When wurtzite SiGe (P63mc) is calculated with PBEsol, the unit cell volume is 87.34 Å³ and the number of atoms in the cell is 4.
When Na3RbAg2Bi2 (Pm) is calculated with PET-OMat-S (machine-learned potential), the unit cell volume is 254.3 Å³, the number of formula units Z is 1 and the volume per atom is 31.79 Å³.
When In$_4$Al$_4$SbAs$_7$ (P1) is calculated with r2SCAN+rVV10, the unit cell volume is 830.1 Å³ and the number of formula units Z is 2.
When low quartz (SiO$_2$) is calculated with rigid-ion Morse (force field), the unit cell volume is 114.1 Å³ and the number of atoms in the cell is 9.
When intermetallic CaAg$_6$Sn$_2$ (P4/mmm) is calculated with WC, the unit cell volume is 190.1 Å³ and the number of atoms in the cell is 9.
We ran r²SCAN on NaNbN2 (P2/c) and found that its unit cell volume is 97.12 Å³ and its number of formula units Z is 2.
We ran PBE+D3(BJ) on TlGaSSe (P$\bar{6}$m2) and found that its unit cell volume is 207.8 Å³ and its number of atoms in the cell is 8.
We ran r²SCAN on Y3CuGa2Al3 (P-62m) and found that its unit cell volume (Z = 1) is 177.8 Å³ and its volume per atom is 19.76 Å³.
When yttrium rhodium germanide (YRhGe) (Cmcm) is calculated with r²SCAN, the unit cell volume (Z = 4) is 224.6 Å³.
When Ag$_2$BC$_2$ (I4/mmm) is calculated with HSE06, the unit cell volume is 129.0 Å³ and the number of atoms in the cell is 10.
We ran PBEsol on intermetallic La$_3$NiSn (P6$_3$/mmc) and found that its unit cell volume (Z = 2) is 270.3 Å³ and its volume per atom is 27.03 Å³.
We ran LDA on AlIn3N4 (Pmm2) and found that its unit cell volume (8 atoms) is 111.1 Å³ and its volume per atom is 13.89 Å³.
We ran r2SCAN+D3(BJ) on copper molybdenum bromide (Cu$_2$MoBr$_6$) (R$\bar{3}$) and found that its unit cell volume (hexagonal axes) is 691.5 Å³, its number of formula units Z is 3 and its volume per atom is 25.61 Å³.
When barium lead zirconium oxide (BaPbZr$_2$O$_6$) (Pmm2) is calculated with PBE, the unit cell volume is 150.1 Å³ and the number of formula units Z is 1.
When intermetallic Na$_5$Hg$_3$ (I4/mcm) is calculated with PBE, the unit cell volume (Z = 4) is 916.8 Å³.
When ScCr2Ga (I4/mmm) is calculated with r2SCAN+rVV10, the unit cell volume is 259.2 Å³ and the number of atoms in the cell is 16.
When SiSnBi (Cm) is calculated with PBEsol, the unit cell volume (Z = 2) is 146.8 Å³ and the volume per atom is 24.47 Å³.
When perovskite LaScO$_3$ is calculated with PW91, the unit cell volume is 270.4 Å³ and the number of atoms in the cell is 20.
When Sr3SeTeS (C2/m, no. 12) is calculated with PET-OMAD-S (machine-learned potential), the unit cell volume is 737.7 Å³ and the number of formula units Z is 4.
We ran r²SCAN on zirconium silicide (Zr$_3$Si$_2$) (P4/mbm) and found that its unit cell volume (10 atoms) is 187.3 Å³ and its volume per atom is 18.73 Å³.
We ran PBEsol on SnGe$_2$N$_4$ (R3m) and found that its unit cell volume (hexagonal axes) is 464.9 Å³ and its number of formula units Z is 6.
When ordered Mg$_{0.4}$Zn$_{0.6}$O (Cm) is calculated with SevenNet-l3i5 (machine-learned potential), the unit cell volume (20 atoms) is 246.8 Å³.
When Ge2Sn2STe3 (P4mm) is calculated with SOGGA, the unit cell volume is 210.7 Å³ and the number of atoms in the cell is 8.
We ran r²SCAN on YZnPO (R$\bar{3}$m) and found that its unit cell volume (hexagonal axes, 24 atoms) is 394.0 Å³ and its volume per atom is 16.42 Å³.